Calculated properties

Calculations on orthorhombic CoNiSr2O5 (Ima2, #46) with r2SCAN+U yield a volume of the unit cell (36 atoms) of 473.8 Å³ and a volume per atom of 13.16 Å³.